- orthorhombic Zr2VN3 in Immm: revTPSS (remark: other calculations of this phase find no net moment) total magnetic moment per formula unit 1.76 μB